Simulation summary

Compound, Symmetry, Case, Method, Remark, Result
potassium scandium fluoride (KSc₂F₇), "Cmmm, no. 65", "F vacancy, site 8q at 0.19 0.14 0.5, in the growth that favours it most", r²SCAN with HSE06 band edges, further charges may be stable, formation energy at the VBM for charge state +1 -6.58 eV; formation energy at the VBM for charge state 0 0.65 eV; formation energy at the VBM for charge state -1 8.79 eV
C₂₈H₂₀Br₂HgN₈O₂, "P1̄, no. 2", "H vacancy, 2i site at (0.21, 0.16, 0.21), in equilibrium with the host's decomposition products", r²SCAN+rVV10 with HSE06 band edges, -, formation energy at the VBM for charge state +1 0.95 eV; formation energy at the VBM for charge state 0 2.13 eV; formation energy at the VBM for charge state -1 4.25 eV
CaMg(AsO4)F, C2/c, "Si on As's site, in the growth that favours it most", r²SCAN with HSE06 band edges, further charges may be stable, formation energy at the VBM for charge state 0 1.88 eV; formation energy at the VBM for charge state -1 3.44 eV
Ag2CdSiTe4, I-42m, "Cd vacancy, in the growth that favours it most", r²SCAN+rVV10 with HSE06 band edges, further charges may be stable, formation energy at the VBM for charge state +2 2.00 eV; formation energy at the VBM for charge state -1 1.43 eV; formation energy at the VBM for charge state -2 1.65 eV